Simulation summary

orthorhombic Cs2NiO3 (No. 63) was studied in r²SCAN+U, where its cell volume (Z = 4) equals 501.8 Å³.
YCo4B (P6/mmm) was studied in revTPSS, where its cell volume equals 143.4 Å³ and its number of atoms in the cell equals 12.